* VRuPt2 in P4/mmm: DFT-r2SCAN distance between nearest platinum atoms 2.68 angstrom, minimum vanadium–ruthenium bond distance d_min 2.68 angstrom
* wurtzite InN in P63mc, #186: DFT-r2SCAN sum of the elastic compliance constants s11 and s12 at 0 K 3.88 1/TPa, elastic compliance constant s13 at T = 0 K -1.53 1/TPa, elastic compliance constant s33 at T = 0 K 5.67 1/TPa
* AgTiF6 in C2/m, #12: r2SCAN+rVV10 effective electron mass in the b direction 20 m_e, electron effective mass m_e* at 4° from c 34 m_e
* Mg3HgSe4 in P-43m, #215, Al replacing Mg: DFT-HSE06 (+1/0) charge transition level above the VBM 2.30 eV, (+1/0) charge transition level below the CBM 0.03 eV
* La2Au4Zn2AlGa in C222, #21: DFT-HSE06 E_f -0.66 eV per atom
* hexagonal CrSi2: MN12-L calculated energy gap 0.91 eV [expt.: band gap 0.35 eV (C40, single crystal)]
* Sc2ZrZnN in P4/mmm: DFT-r2SCAN imaginary part of the interband dielectric function at 0.5 eV 4.7, imaginary part of the interband dielectric function at 0.75 eV 5.7, imaginary part of the interband dielectric function at 1 eV 12, imaginary part of the interband dielectric function at 1.25 eV 15, imaginary part of the interband dielectric function at 1.5 eV 20, imaginary part of the interband dielectric function at 2 eV 18
* Pd in Fm-3m, #225: revPBE m_spin(Pd) 0.28 Bohr magnetons